TiNiZn2 [Fm-3m] / DFT (PBEsol) / unit cell volume (16 atoms): 206.3 Å³
cubic LaMgNi4 [F-43m, No. 216] / r2SCAN meta-GGA / unit cell volume (24 atoms): 355.0 Å³
triclinic C10H10N4O [P-1, No. 2] / r²SCAN+rVV10 / unit cell volume (Z = 2): 440.5 Å³
Ti3B4 [Immm] / r2SCAN meta-GGA / unit-cell volume: 135.5 Å³ / number of atoms in the cell: 14
tetragonal ThPTe [P4/nmm, No. 129] / SevenNet-l3i5 (machine-learned potential) / unit cell volume: 158.5 Å³ / number of atoms in the cell: 6
tetragonal SrRh4P3 [P4/mmm, No. 123] / MS-PBEl / unit-cell volume: 133.6 Å³ / number of formula units Z: 1
Ho3Ir [Pnma] / r2SCAN meta-GGA / unit cell volume: 416.2 Å³ / number of atoms in the cell: 16
scheelite-type KIO4 / rev-vdW-DF2 / cell volume (24 atoms): 412.1 Å³ / volume per atom: 17.17 Å³
rhombohedral ZrF [R-3m, No. 166] / optB88-vdW / cell volume (hexagonal axes, Z = 6): 198.8 Å³
monoclinic TaNbP2 [Cm, No. 8] / DFT (PBEsol) / volume of the conventional unit cell: 248.1 Å³ / number of atoms in the cell: 16 / volume per atom: 15.51 Å³
HfTiPd2Cu2Al2 [P-4m2] / r2SCAN meta-GGA / unit cell volume: 119.0 Å³ / number of formula units Z: 1 / volume per atom: 14.88 Å³
TiGeN2O [Cm] / DFT (PBEsol) / unit-cell volume: 282.2 Å³ / number of formula units Z: 4
tetragonal NdNi4B4 [P42/n, No. 86] / DFT (PBE) / cell volume (18 atoms): 194.8 Å³ / volume per atom: 10.82 Å³
orthorhombic Ba2ReO3N [Cmcm, No. 63] / r2SCAN meta-GGA / volume of the conventional unit cell: 430.4 Å³ / number of atoms in the cell: 28 / volume per atom: 15.37 Å³
Mg3Zn2O5 [R-3m] / DFT (PBE) / conventional cell volume (hexagonal axes): 295.0 Å³ / number of atoms in the cell: 30
tetragonal TaSiAs [P4/nmm, No. 129] / r2SCAN meta-GGA / volume of the unit cell (Z = 2): 96.42 Å³
rhombohedral Mn2NF [R-3m, No. 166] / DFT (PBEsol) (remark: not the ground state) / conventional cell volume (hexagonal axes, 12 atoms): 121.2 Å³
hexagonal La6AgIn [P-6m2, No. 187] / DFT (PBEsol) / volume of the unit cell: 237.8 Å³ / number of atoms in the cell: 8
monoclinic NiPd4Au6 [C2/m, No. 12] / r2SCAN meta-GGA / volume of the unit cell (22 atoms): 352.0 Å³ / volume per atom: 16.00 Å³
cubic CoAl2 [Fm-3m, No. 225] / DFT-LDA / unit-cell volume (12 atoms): 170.4 Å³
orthorhombic Sr4MnVO8 [Cmmm, No. 65] / PBE+U / unit cell volume (28 atoms): 387.5 Å³
defect chalcopyrite CdIn2Te4 / SCAN / volume of the conventional unit cell: 501.9 Å³ / number of atoms in the cell: 14
monoclinic Cs6RbKHg4P4 [Cm, No. 8] / DFT (PBEsol) / volume of the conventional unit cell: 1472 Å³ / number of formula units Z: 2 / volume per atom: 46.01 Å³
tetragonal NaLiS [P42/mmc, No. 131] / TPSS / cell volume V: 120.1 Å³ / number of atoms in the cell: 6